Simulation summary

Ir2Ni3 (space group #139) | DFT-PBEsol | unit-cell volume 119.5 Å³ | number of formula units Z 2 | volume per atom 11.95 Å³
YOCl (space group R-3m) | vdW-DF3-opt2 | unit-cell volume (hexagonal axes, Z = 6) 342.5 Å³
Ti2NiAl3 (space group #194) | SevenNet-0 (machine-learned potential) | volume of the unit cell (12 atoms) 178.7 Å³
Hg3Cd2Te5 (space group R-3m) | PET-OMat-S (machine-learned potential) | conventional cell volume (hexagonal axes) 873.3 Å³ | number of formula units Z 3
Sr2PO3N (space group C2/m) | DFT (r2SCAN) | conventional cell volume 385.8 Å³ | number of formula units Z 4
CdZnSeTe (space group #9) | Stillinger-Weber (force field) | conventional cell volume 447.8 Å³ | number of formula units Z 4
Al4BP5 (space group #119) | SCAN+rVV10 | conventional cell volume (20 atoms) 369.8 Å³
BaSc4O7 (space group #59) | DFT-PBEsol | unit cell volume (Z = 2) 359.0 Å³
copper indium diselenide (space group #31) | PET-MAD-S 1.6 (machine-learned potential) | volume of the conventional unit cell (8 atoms) 197.1 Å³
W4VN5 (space group #87) | SevenNet-l3i5 (machine-learned potential) | cell volume (20 atoms) 202.1 Å³ | volume per atom 10.11 Å³
scheelite-type sodium perrhenate | DFT-PBE | volume of the conventional unit cell (24 atoms) 359.8 Å³
NaPr2RuO6 (space group #14) | DFT (r2SCAN) | volume of the unit cell 262.0 Å³ | number of atoms in the cell 20
CoPt2Al6 (space group #71) | DFT (r2SCAN) | conventional cell volume 294.1 Å³ | number of atoms in the cell 18
Sc2CuAu (space group #225) | DFT (r2SCAN) | unit cell volume (Z = 4) 291.8 Å³
Al4GeO8 (space group #12) | MACE-MPA-0 (machine-learned potential) | volume of the conventional unit cell 265.4 Å³ | number of atoms in the cell 26 | volume per atom 10.21 Å³
GaSBr (space group #59) | rev-vdW-DF2 | volume of the conventional unit cell (6 atoms) 138.4 Å³ | volume per atom 23.07 Å³
Cs4SnCl6 (space group #167) | r2SCAN+rVV10 | volume of the conventional unit cell (hexagonal axes) 2417 Å³ | number of atoms in the cell 66 | volume per atom 36.62 Å³
Co4GeSi (space group #31) | DFT-PBEsol | volume of the unit cell 127.6 Å³ | number of formula units Z 2 | volume per atom 10.64 Å³
AgScTe2 (space group #122) | DFT (r2SCAN) | cell volume (Z = 4) 544.8 Å³
MnCu2P2 (space group P-3m1) | DFT (r2SCAN) | cell volume (5 atoms) 71.85 Å³ | volume per atom 14.37 Å³
V2TaNbC4 (space group Pmm2) | DFT (r2SCAN) | unit cell volume (8 atoms) 81.10 Å³
NbTiGe (space group #139) | DFT-PBEsol | unit cell volume (Z = 4) 191.9 Å³
CuAuI2 (space group #12) | r2SCAN+rVV10 | cell volume V 243.1 Å³ | number of formula units Z 2 | volume per atom 30.39 Å³
Sr6Y2Ga4O15 (space group #13) | DFT (r2SCAN) | unit cell volume (54 atoms) 803.0 Å³